compound	symmetry	functional	unit cell volume (Z = 2) [Å³]	volume per atom [Å³]
TiPt$_8$	I4/mmm	PET-OMat-S (machine-learned potential)	278.0	15.45